Computed values

| Crystal | Symmetry | Case | Functional | Result |
|---|---|---|---|---|
| MoPt₃ | P4/mmm | - | DFT (LDA) | DOS near E_F (about ±0.2 eV) 0.682 states/eV per atom; mean Fermi speed 5.980 10⁵ m/s |
| Ti2RuCoSi2 | Pmn21 | (100) surface, 5.7 Å film | DFT-PBEsol | DOS near E_F (about ±0.2 eV) 0.539 states/eV per atom |
| Au₂CuSb | P4/mmm | - | DFT-PBEsol | DOS near E_F (about ±0.2 eV) 0.304 states/eV per atom; mean Fermi speed 8.223 10⁵ m/s |
| RhCu5 | P4/mmm | - | hybrid DFT (HSE06) | DOS near E_F (about ±0.2 eV) 0.401 states/eV per atom |
| Ta2NbN3 | P-6 | - | DFT (LDA) | DOS near E_F (about ±0.2 eV) 0.115 states/eV per atom |
| HfRhNiCu | Pmmm | +1.6% biaxial strain in the (001) plane, other dimensions held | DFT-PBEsol | DOS near E_F (about ±0.2 eV) 0.277 states/eV per atom; mean Fermi speed 3.022 10⁵ m/s; elastic strain energy 9.662 meV per atom; average in-plane stress (tensile positive) 6.828 GPa |
| W₄Nb₃Mo | Cm | +1.5% biaxial strain in the (001) plane | DFT-PBEsol | DOS near E_F (about ±0.2 eV) 0.484 states/eV per atom; elastic strain energy 9.182 meV per atom; average in-plane stress (tensile positive) 5.965 GPa |
| SrAgAl6 | P4/mmm | - | hybrid DFT (HSE06) | DOS near E_F (about ±0.2 eV) 0.250 states/eV per atom |
| AuSn₂In | I4̄m2 | on the lattice of AuAg2In | DFT-PBEsol | DOS near E_F (about ±0.2 eV) 0.346 states/eV per atom; direction-averaged Drude plasma frequency 9.912 eV; intraband plasma frequency ω_p (E ∥ ab) 9.740 eV; unscreened plasma frequency along c 10.25 eV; ρ × λ (directional average) 7.171 10⁻¹⁶ Ω m²; resistivity–mean free path product in the basal plane 7.374 10⁻¹⁶ Ω m² |
| U₂Zr | P6/mmm | - | MS1 | DOS near E_F (about ±0.2 eV) 1.891 states/eV per atom; mean Fermi speed 2.127 10⁵ m/s |
| IrZnGa | P-62m | (10-10) surface, 20.5 Å film | DFT (r2SCAN) | DOS near E_F (about ±0.2 eV) 0.376 states/eV per atom |
| BaLa₂O₂ | I4/mmm | - | DFT-PBEsol | DOS near E_F (about ±0.2 eV) 1.103 states/eV per atom; isotropic shear modulus μ (Hill approximation) 12.02 GPa; modulus of elasticity (Hill average) 30.99 GPa; elastic constant C11 66.79 GPa; elastic constant C12 2.02 GPa; elastic constant C13 14.45 GPa |